DFT results

| Compound | Space group | Theory | Total spin moment per formula unit [μB] |
|---|---|---|---|
| Li2LuYO4 | Pc | HSE06 | 0.00 |